Calculated properties

In the lab, TaAl3 (I4/mmm) shows a formation enthalpy of -26.1 kcal/mol (298 K). According to r2SCAN, D022 TaAl3 has a ΔEf of -0.37 eV per atom. According to r2SCAN, Ba5Zr2N6 in C2/c has a ΔEf of -1.09 eV per atom. At the r2SCAN level, LaRh2GaAs in P4/nmm, no. 129 shows a ΔEf of -0.99 eV per atom. At the revTPSS level, PbZn2SnSe4 in Pmmm, no. 47 (remark: doubtful: it includes the strain energy of another functional's geometry) shows a ΔEf of -0.35 eV per atom.